Simulation summary

Task: estimate the r2SCAN+U result for SrCo2SbF8 [P-1].
Answer: Sr 4d contribution to N(EF) in states per eV per Sr atom 0.018, Co 3d contribution to N(EF) in states per eV per Co atom 3.01, Sb 5s contribution to N(EF) in states per eV per Sb atom 0.003, Sb 5p contribution to N(EF) in states per eV per Sb atom 0.12 and F 2p contribution to N(EF) in states per eV per F atom 0.023

Task: estimate the r2SCAN result for Y5Al3 [#193].
Answer: Y 4d contribution to N(EF) in states per eV per Y atom 1.22 and Al 3p contribution to N(EF) in states per eV per Al atom 0.96

Q: What does r2SCAN give for Y2Fe2B2CN [#99]?
A: The Y 4d contribution to N(EF) in states per eV per Y atom is 0.17, the Fe 3d contribution to N(EF) in states per eV per Fe atom is 0.50, the B 2p contribution to N(EF) in states per eV per B atom is 0.15, the C 2p contribution to N(EF) in states per eV per C atom is 0.18 and the N 2p contribution to N(EF) in states per eV per N atom is 0.064.

Q: What does r2SCAN give for Ti5Ta5Si6 [Amm2]?
A: The Ti 3d contribution to N(EF) in states per eV per Ti atom is 0.99, the Ta 5d contribution to N(EF) in states per eV per Ta atom is 0.93 and the Si 3p contribution to N(EF) in states per eV per Si atom is 0.10.

Task: estimate the r2SCAN result for Au5As [#123].
Answer: Au 5d contribution to N(EF) in states per eV per Au atom 0.083, As 4s contribution to N(EF) in states per eV per As atom 0.035 and As 4p contribution to N(EF) in states per eV per As atom 0.52

Task: estimate the r2SCAN result for La2Ni4BiSb3 [#115].
Answer: Sb 5p contribution to N(EF) in states per eV per Sb atom 0.28

Task: estimate the r2SCAN result for Mg2Pd2Pt3 [#12].
Answer: Pd 4d contribution to N(EF) in states per eV per Pd atom 0.62 and Pt 5d contribution to N(EF) in states per eV per Pt atom 0.92

Task: estimate the r2SCAN result for BaCu8As4 [#87].
Answer: Ba 5d contribution to N(EF) in states per eV per Ba atom 0.25, Cu 3d contribution to N(EF) in states per eV per Cu atom 0.15, As 4s contribution to N(EF) in states per eV per As atom 0.018 and As 4p contribution to N(EF) in states per eV per As atom 0.47

Q: What does r2SCAN give for SrCa2Pd [#62]?
A: The Sr 4d contribution to N(EF) in states per eV per Sr atom is 0.61, the Ca 3d contribution to N(EF) in states per eV per Ca atom is 0.37 and the Pd 4d contribution to N(EF) in states per eV per Pd atom is 0.067.

Q: What does r2SCAN give for SrAuO2 [#51]?
A: The Sr 4d contribution to N(EF) in states per eV per Sr atom is 0.011, the Au 5d contribution to N(EF) in states per eV per Au atom is 0.19 and the O 2p contribution to N(EF) in states per eV per O atom is 0.12.

Task: estimate the r2SCAN+rVV10 result for Sr2MnGaSe5 [#36].
Answer: Sr 4d contribution to N(EF) in states per eV per Sr atom 0.089, Mn 3d contribution to N(EF) in states per eV per Mn atom 0.71, Ga 4s contribution to N(EF) in states per eV per Ga atom 0.013, Ga 4p contribution to N(EF) in states per eV per Ga atom 0.027 and Se 4p contribution to N(EF) in states per eV per Se atom 0.46

Q: What does r2SCAN give for NbV5C3 [#12]?
A: The Nb 4d contribution to N(EF) in states per eV per Nb atom is 0.53, the V 3d contribution to N(EF) in states per eV per V atom is 0.99 and the C 2p contribution to N(EF) in states per eV per C atom is 0.062.

Q: What does r2SCAN give for ScCrNi4 [F-43m]?
A: The Sc 3d contribution to N(EF) in states per eV per Sc atom is 0.42, the Cr 3d contribution to N(EF) in states per eV per Cr atom is 0.62 and the Ni 3d contribution to N(EF) in states per eV per Ni atom is 0.73.

Task: estimate the r2SCAN result for Mg2Co2Sn [#127].
Answer: Co 3d contribution to N(EF) in states per eV per Co atom 1.18, Sn 5s contribution to N(EF) in states per eV per Sn atom 0.062 and Sn 5p contribution to N(EF) in states per eV per Sn atom 0.43

Q: What does r2SCAN+rVV10 give for Rb3Y2PaS6 [#12]?
A: The Y 4d contribution to N(EF) in states per eV per Y atom is 0.97, the Pa 6d contribution to N(EF) in states per eV per Pa atom is 0.65, the Pa 5f contribution to N(EF) in states per eV per Pa atom is 2.32 and the S 3p contribution to N(EF) in states per eV per S atom is 0.061.

Q: What does r2SCAN give for Al2CrS4 [#227]?
A: The Al 3p contribution to N(EF) in states per eV per Al atom is 0.028, the Cr 3d contribution to N(EF) in states per eV per Cr atom is 1.78 and the S 3p contribution to N(EF) in states per eV per S atom is 0.26.

Task: estimate the r2SCAN result for Sc2Ta4Zn3C3 [#15].
Answer: Sc 3d contribution to N(EF) in states per eV per Sc atom 0.56, Ta 5d contribution to N(EF) in states per eV per Ta atom 0.65, Zn 3d contribution to N(EF) in states per eV per Zn atom 0.018 and C 2p contribution to N(EF) in states per eV per C atom 0.10

Task: estimate the r2SCAN result for CoNi2Cu [#47].
Answer: Co 3d contribution to N(EF) in states per eV per Co atom 1.01, Ni 3d contribution to N(EF) in states per eV per Ni atom 0.59 and Cu 3d contribution to N(EF) in states per eV per Cu atom 0.20

Q: What does r2SCAN+rVV10 give for PdSbSe3 [P21/m]?
A: The Pd 4d contribution to N(EF) in states per eV per Pd atom is 0.94, the Sb 5s contribution to N(EF) in states per eV per Sb atom is 0.092, the Sb 5p contribution to N(EF) in states per eV per Sb atom is 0.27 and the Se 4p contribution to N(EF) in states per eV per Se atom is 0.66.

Q: What does r2SCAN give for DyFe6Ga6 [#71]?
A: The Dy 5d contribution to N(EF) in states per eV per Dy atom is 0.38, the Fe 3d contribution to N(EF) in states per eV per Fe atom is 0.48, the Ga 4s contribution to N(EF) in states per eV per Ga atom is 0.024 and the Ga 4p contribution to N(EF) in states per eV per Ga atom is 0.26.

Task: estimate the r2SCAN result for EuFe4Al8 [#139].
Answer: Eu 5d contribution to N(EF) in states per eV per Eu atom 0.48, Eu 4f contribution to N(EF) in states per eV per Eu atom 1.09, Fe 3d contribution to N(EF) in states per eV per Fe atom 0.94 and Al 3p contribution to N(EF) in states per eV per Al atom 0.19

Q: What does r2SCAN+rVV10 give for Ba2MgPd4Bi3 [#115]?
A: The Ba 5d contribution to N(EF) in states per eV per Ba atom is 0.53, the Pd 4d contribution to N(EF) in states per eV per Pd atom is 0.31, the Bi 6s contribution to N(EF) in states per eV per Bi atom is 0.035 and the Bi 6p contribution to N(EF) in states per eV per Bi atom is 0.61.

Task: estimate the r2SCAN result for Ho2PdGe6 [#38].
Answer: Ho 5d contribution to N(EF) in states per eV per Ho atom 0.31, Pd 4d contribution to N(EF) in states per eV per Pd atom 0.10, Ge 4s contribution to N(EF) in states per eV per Ge atom 0.028 and Ge 4p contribution to N(EF) in states per eV per Ge atom 0.17

Q: What does r2SCAN give for HfRh4Zn2Ga [P4/mmm]?
A: The Hf 5d contribution to N(EF) in states per eV per Hf atom is 0.18, the Rh 4d contribution to N(EF) in states per eV per Rh atom is 0.25, the Zn 3d contribution to N(EF) in states per eV per Zn atom is 0.006, the Ga 4s contribution to N(EF) in states per eV per Ga atom is 0.006 and the Ga 4p contribution to N(EF) in states per eV per Ga atom is 0.11.

Q: What does r2SCAN give for Y8IrCu2 [#12]?
A: The Y 4d contribution to N(EF) in states per eV per Y atom is 0.69, the Ir 5d contribution to N(EF) in states per eV per Ir atom is 0.17 and the Cu 3d contribution to N(EF) in states per eV per Cu atom is 0.065.

Q: What does r2SCAN give for RbHg3F9 [#191]?
A: The Hg 5d contribution to N(EF) in states per eV per Hg atom is 0.47 and the F 2p contribution to N(EF) in states per eV per F atom is 0.28.

Task: estimate the r2SCAN result for L12 LaPd3.
Answer: La 5d contribution to N(EF) in states per eV per La atom 0.31, La 4f contribution to N(EF) in states per eV per La atom 0.027 and Pd 4d contribution to N(EF) in states per eV per Pd atom 0.049

Task: estimate the r2SCAN result for Fe6GaSi [#123].
Answer: Fe 3d contribution to N(EF) in states per eV per Fe atom 0.62, Ga 4s contribution to N(EF) in states per eV per Ga atom 0.037, Ga 4p contribution to N(EF) in states per eV per Ga atom 0.22 and Si 3p contribution to N(EF) in states per eV per Si atom 0.27

Task: estimate the r2SCAN result for Y2Ni3Ga4Al [#115].
Answer: Y 4d contribution to N(EF) in states per eV per Y atom 0.70, Ni 3d contribution to N(EF) in states per eV per Ni atom 0.57, Ga 4s contribution to N(EF) in states per eV per Ga atom 0.028, Ga 4p contribution to N(EF) in states per eV per Ga atom 0.40 and Al 3p contribution to N(EF) in states per eV per Al atom 0.23

Task: estimate the r2SCAN result for CaYAl [#194].
Answer: Ca 3d contribution to N(EF) in states per eV per Ca atom 0.16, Y 4d contribution to N(EF) in states per eV per Y atom 0.23 and Al 3p contribution to N(EF) in states per eV per Al atom 0.17

Q: What does r2SCAN give for BaFeN3 [#12]?
A: The Ba 5d contribution to N(EF) in states per eV per Ba atom is 0.080, the Fe 3d contribution to N(EF) in states per eV per Fe atom is 0.51 and the N 2p contribution to N(EF) in states per eV per N atom is 0.090.

Q: What does r2SCAN give for BiP2O7 [#14]?
A: The Bi 6s contribution to N(EF) in states per eV per Bi atom is 0.46, the Bi 6p contribution to N(EF) in states per eV per Bi atom is 0.013, the P 3p contribution to N(EF) in states per eV per P atom is 0.018 and the O 2p contribution to N(EF) in states per eV per O atom is 0.19.